| crystal | space group | system | theory | result |
|---|---|---|---|---|
| Ca2MnO3 | Immm, no. 71 | uniaxial strain ∥ [010]: +3.6% | OFR2 | max. atomic spin moment ms 4.426 μB |
| CuPt-ordered GaAlAs2 | - | - | DFT (r2SCAN) | powder SHG coefficient 50.3 pm/V; largest nonlinear optical coefficient d with fundamental and second harmonic polarised in the same direction 72.8 pm/V; Miller coefficient 0.074 pm/V |
| Mg4Mo2O9 | C2/c, no. 15 | - | r2SCAN+U | conduction-band density-of-states effective mass 12 m0; Nc at 300 K 1e+21 per cm³; spacing of the two lowest conduction bands in the spin channel of the CBM 0.00 eV; absolute energy difference between the majority- and minority-spin conduction band edges 0.51 eV; mh* 14 m0; hole density-of-states effective mass 10 m0 |
| Ba2ZrO4(001) covered by Ca2ZnN2(001) | - | - | r2SCAN+rVV10 with HSE06 band edges | band offset VBM(Ca2ZnN2) − VBM(Ba2ZrO4) 2.11 eV; band offset CBM(Ca2ZnN2) − CBM(Ba2ZrO4) -0.902 eV |
| RbGaGeBr5Cl | P1, no. 1 | - | DFT (PBEsol) | enthalpy of formation -1.1 eV/atom |
| pyrochlore bismuth stannate | Fd-3m, no. 227 | - | HSE06, of the electrons alone, at long wavelengths | n_max − n_min 0.000; refractive index 2.256 |
| KBaGaTe3 | Cmcm, no. 63 | - | r2SCAN+rVV10 | ΔE_hull 75 meV per atom; cohesive energy 3.47 eV/atom; ρ 4.56 g/cm³; formation energy E_f calculated with spin–orbit coupling (SOC) -1.184 eV/atom |
| In2Sn5 | Immm | - | HSE12 | calculated band-gap energy 0.0 eV |
| AgCd2AlSe4 | I-42m, no. 121 | neutral vacant silver site (Vac_Ag), Ag-rich limit | r2SCAN+rVV10 | ΔEf without atomic relaxation 1.32 eV |
| Ta7Cu10Ga34 | Cmmm, no. 65 | - | DFT (r2SCAN) | tantalum 5d density of states at the Fermi energy per eV per tantalum atom 0.45; copper 3d density of states at the Fermi energy per eV per copper atom 0.067; gallium 4s density of states at the Fermi energy per eV per gallium atom 0.026; gallium 4p density of states at the Fermi energy per eV per gallium atom 0.18 |
| YAgS2 | P2/m, no. 10 | (100) surface, thickness t = 19.4 Å | SevenNet-0 (machine-learned potential) | γ_surf 0.3 J/m^2 |
| Cu2SiS3 | Fdd2 | - | r2SCAN shifted to the HSE06 gap | calculated absorption onset energy minus bandgap 0.26 eV; direct absorption onset at α = 10 μm⁻¹ 3.07 eV; direct optical absorption coefficient α at λ = 589 nm 0.00 per μm; limiting efficiency of a 0.5-micrometre-thick solar cell based on the direct absorption spectrum 14.0 % |
| Al3BN2P2 | P3m1, no. 156 | - | hybrid DFT (HSE06) | near-Fermi-level density of states (DOS, window half-width ≈ 0.2 eV) 0.017 states/eV per atom |
| GeNb2O6 | R3, no. 146 | - | DFT (r2SCAN) | electron effective mass 5.00 m0 |
| Rb2LiBiCl6 | Fm-3m, no. 225 | - | r2SCAN+rVV10 | closest Li–Cl contact distance 2.51 Å; closest Bi–Cl contact distance 2.68 Å; closest Rb–Cl contact distance 3.67 Å |
| La6PtSn2 | P-62m, no. 189 | - | DFT (r2SCAN) | average volume per atom 32 Å³/atom |